{"compound": "BaCd3S4", "space_group": "Pm-3m, cubic", "method": "PBE", "volume of the conventional unit cell [Å³]": 197.9, "number of atoms in the cell": 8, "volume per atom [Å³]": 24.74}
{"compound": "Au3In", "space_group": "Pmmn, orthorhombic", "method": "HSE06", "volume of the unit cell [Å³]": 147.4, "number of atoms in the cell": 8}
{"compound": "Y2ScInN4", "space_group": "C2/m", "method": "PET-MAD-S 1.6 (machine-learned potential)", "unit cell volume [Å³]": 212.8, "number of formula units Z": 2, "volume per atom [Å³]": 13.30}
{"compound": "KSe4S4", "space_group": "I-4, tetragonal", "method": "r²SCAN", "volume of the unit cell [Å³]": 580.0, "number of formula units Z": 2, "volume per atom [Å³]": 32.22}
{"compound": "TiPt8", "space_group": "I4/mmm, tetragonal", "method": "HSE06", "volume of the conventional unit cell (18 atoms) [Å³]": 270.0}
{"compound": "Ga7AlN8", "space_group": "P-4m2, tetragonal", "method": "GFN1-xTB (tight binding)", "volume of the conventional unit cell [Å³]": 205.3, "number of atoms in the cell": 16}
{"compound": "Ag2Nb3O7F3", "space_group": "P21, monoclinic", "method": "r²SCAN", "cell volume V (30 atoms) [Å³]": 388.2, "volume per atom [Å³]": 12.94}
{"compound": "sodium tetratungstate", "space_group": "P-1, triclinic", "method": "r²SCAN", "unit cell volume (Z = 1) [Å³]": 270.0}
{"compound": "Ruddlesden–Popper Sr4V3O10", "method": "r²SCAN", "volume of the conventional unit cell [Å³]": 410.0, "number of formula units Z": 2, "volume per atom [Å³]": 12.06}
{"compound": "ZrMoSe4", "space_group": "P-6m2, hexagonal", "method": "LDA", "unit-cell volume (6 atoms) [Å³]": 127.8, "volume per atom [Å³]": 21.30}
{"compound": "Cd2BeSeTe2", "space_group": "P3m1, trigonal", "method": "PBEsol", "volume of the conventional unit cell (Z = 1) [Å³]": 167.4, "volume per atom [Å³]": 27.90}
{"compound": "AlGa3N4", "space_group": "P3m1, trigonal", "method": "GFN1-xTB (tight binding)", "unit cell volume [Å³]": 102.5, "number of formula units Z": 1}
{"compound": "Zr12MnCoTe4", "space_group": "P-62m", "method": "LDA", "conventional cell volume [Å³]": 361.3, "number of atoms in the cell": 18}
{"compound": "Mn3Fe2Se6", "space_group": "C2, monoclinic", "method": "r²SCAN", "conventional cell volume (Z = 2) [Å³]": 542.3, "volume per atom [Å³]": 24.65}
{"compound": "RhPdZnIn", "space_group": "F-43m, cubic", "method": "r2SCAN+rVV10", "unit cell volume (Z = 4) [Å³]": 241.6}
{"compound": "Nb", "space_group": "Im-3m", "method": "MACE-MPA-0 (machine-learned potential)", "cell volume (2 atoms) [Å³]": 36.50}
{"compound": "K3Nb3O6(BO3)2", "space_group": "P31m, trigonal", "method": "PBE", "volume of the conventional unit cell [Å³]": 273.4, "number of atoms in the cell": 20, "volume per atom [Å³]": 13.67}
{"compound": "nickel monoaluminide", "space_group": "P213, cubic", "method": "MS1", "volume of the unit cell [Å³]": 96.18, "number of atoms in the cell": 8, "volume per atom [Å³]": 12.02}
{"compound": "potassium nitrite", "space_group": "Cm, monoclinic", "method": "r²SCAN", "cell volume [Å³]": 144.7, "number of formula units Z": 2}
{"compound": "TiZrN2", "space_group": "P-6m2, hexagonal", "method": "LDA", "unit cell volume (4 atoms) [Å³]": 41.70}
{"compound": "NaMgCd3P3", "space_group": "R3m", "method": "r²SCAN", "unit cell volume (hexagonal axes, Z = 3) [Å³]": 538.1}
{"compound": "BAl2PAs2", "space_group": "Imm2", "method": "PBE+D3(BJ)", "unit cell volume (12 atoms) [Å³]": 222.8}
{"compound": "Hf2VMo2", "space_group": "R-3m, rhombohedral", "method": "BLYP", "cell volume (hexagonal axes) [Å³]": 273.1, "number of formula units Z": 3}
{"compound": "Ti3Br2Cl4", "space_group": "P3m1, trigonal", "method": "rev-vdW-DF2", "cell volume V [Å³]": 186.3, "number of formula units Z": 1}
{"compound": "NaTlCu2F8", "space_group": "I422, tetragonal", "method": "r2SCAN+U", "volume of the unit cell [Å³]": 289.7, "number of atoms in the cell": 24}
{"compound": "YHf2", "space_group": "R-3m", "method": "HSE06", "volume of the unit cell (hexagonal axes, 9 atoms) [Å³]": 232.0}
{"compound": "URuAsO", "space_group": "P4/nmm, tetragonal", "method": "r²SCAN", "cell volume [Å³]": 130.5, "number of atoms in the cell": 8}
{"compound": "KZr30Ge6Si2N10Te4", "space_group": "P2/m", "method": "r²SCAN", "unit cell volume [Å³]": 1006, "number of formula units Z": 1, "volume per atom [Å³]": 18.98}
{"compound": "PtAg", "space_group": "Pm-3m, cubic", "method": "WC", "unit cell volume (2 atoms) [Å³]": 31.91}
{"compound": "NbNiGa", "space_group": "F-43m, cubic", "method": "SevenNet-l3i5 (machine-learned potential)", "cell volume (Z = 4) [Å³]": 189.5, "volume per atom [Å³]": 15.79}
{"compound": "Sc4C3", "space_group": "R-3m, rhombohedral", "method": "PET-OMat-S+D3(BJ) (machine-learned potential)", "unit cell volume (hexagonal axes, 21 atoms) [Å³]": 329.2}
{"compound": "Sc2AlN3", "space_group": "I4/mmm", "method": "WC", "unit cell volume [Å³]": 125.1, "number of formula units Z": 2, "volume per atom [Å³]": 10.43}